First-principles data

AlGa4Fe (No. 140) was studied in r2SCAN, where its calculated density equals 6.34 g/cc, its E_hull (compound itself excluded from the hull) equals 49 meV atom⁻¹, its cohesive energy equals 3.32 eV per atom and its density of states at the Fermi level equals 0.33 per eV per atom.